Simulation summary

Mn impurity in Ag at T = 450 K
functional: r2SCAN
free energy of grain boundary segregation: -0.013 eV
segregation energy at the most favorable site: -0.025 eV
volume misfit of the solute atom: -1.142 Å^3

amorphous TiO2, interstitial Na, mean over sites
functional: r2SCAN
remark: the same calculation in HSE06 failed its lab check; a learned potential made the glass
donor level (+1/0) above E$_v$: 2.84 eV

Ag$_2$HgSnS$_4$ [I$\bar{4}$2m], conduction electrons
functional: r²SCAN with spin–orbit coupling
remark: The undoped crystal's own electrons and holes change the coefficient by 10 μV/K or more up to 10¹⁸ per cm³ at 600 K and up to 10¹⁹ at 900 K, and the second set's often at heavier doping and lower temperature too. Those values hang on the gap, and on giving electrons and holes the same relaxation time. r2SCAN usually makes a gap too narrow. HSE06 gives these bands a gap of 0.96 eV
thermopower at room temperature for a doping level of 1e+18 cm⁻³: -185 uV/K
thermopower at room temperature for a doping level of 1e+19 cm⁻³: -66 uV/K
thermopower at room temperature for a doping level of 1e+20 cm⁻³: -25 uV/K

Mg (0001)/Bi (0001) stack
functional: r²SCAN+rVV10
interfacial work of separation: 0.603 J m-2
minimum interfacial distance: 2.95 Å
contact potential across the interface: -0.247 eV

γ-CsPbI$_3$
functional: r²SCAN with spin–orbit coupling
VB spin splitting: 0.00 meV
valence-band spin-splitting constant: 0.00 eV Å
conduction-electron spin splitting: 0.00 meV
conduction-band spin-splitting coefficient α: 0.00 eV Å

C$_6$H$_{12}$BNO$_6$ [C222$_1$]
functional: HSE06
calculated E$_g$^dir: 6.65 eV
calculated band gap with SOC: 6.65 eV

cubic perovskite CsCdF3 [Pm-3m, no. 221], at 300 K
functional: r2SCAN
cubic force at classical thermal amplitudes (% of harmonic): 27
4ph percentage of the scattering rate of heat-carrying modes: 18
100 × κ$_C$/(κ$_P$ + κ$_C$): 13

BaSrCuAsO [P$\bar{1}$]
functional: r²SCAN+D4
E$_{form}$: -1.6 eV/atom

La$_2$NiMnO$_6$ [C2/m]
functional: r²SCAN+U
minimum manganese–oxygen bond distance d$_{min}$: 1.90 Å
minimum nickel–oxygen bond distance d$_{min}$: 2.03 Å
minimum lanthanum–oxygen bond distance d$_{min}$: 2.40 Å

Sr$_2$InSn [P4/mmm]
functional: r2SCAN
In quadrupolar coupling magnitude: 95.7 MHz
maximum indium nuclear quadrupole resonance (NQR) frequency: 16.0 MHz
EFG tensor eigenvalue V$_{zz}$ for Sn: 3.21 ×10²¹ V/m²
η$_Q$(Sn): 0.00

Cd2SnSSe2 [P-3m1]
functional: AM05
E$_{form}$: -0.5 eV/atom

ordered LuCl$_{1.5}$I$_{1.5}$ [P$\bar{6}$]
functional: r2SCAN
calculated minimum direct energy gap: 2.471 eV